Crystal  Symmetry  System  Functional  Remark  Result
Ca2Cu4SnAs3  P-4m2  -  r²SCAN  -  single-crystal elastic constant C11 116 GPa; single-crystal elastic constant C12 70.4 GPa; single-crystal elastic constant C13 58.3 GPa; single-crystal elastic constant C33 145 GPa; single-crystal elastic constant C44 33.4 GPa; single-crystal elastic constant C66 35.7 GPa
GaAl2YN4  Pmm2, no. 25  -  RPA@r2SCAN  -  formation energy per atom -1.20 eV per atom
Al3InN4  Cm, no. 8  -  r²SCAN  -  ε_s 9.1
amorphous Ge0.16Te0.34Se0.5  -  -  r2SCAN+rVV10  a learned potential made the glass  density 4.81 g/cm³
CuMn4Zr5  P4/mmm, no. 123  -  r²SCAN  -  nearest-neighbour bond length d(Zr–Cu) 2.83 Å; nearest-neighbour bond length d(Zr–Mn) 2.90 Å
Y3CeNa4Se8  R-3m, no. 166  -  r2SCAN+rVV10  -  magnetization M 0.00 μB per atom
Ba3YIn4  P4/mmm  -  r²SCAN  -  shear modulus 15.3 GPa; modulus of elasticity 39.5 GPa; Poisson's ratio 0.29; density 5.66 g/cm³; modulus of hydrostatic compression 30.8 GPa; universal anisotropic index 3.1
C2H8FN4O4P  Cc  at 4.5 GPa  rVV10  doubtful: the cell isn't fully relaxed  frequency of the lowest Γ-point optical mode (negative values denote imaginary frequencies) 37.85 cm⁻¹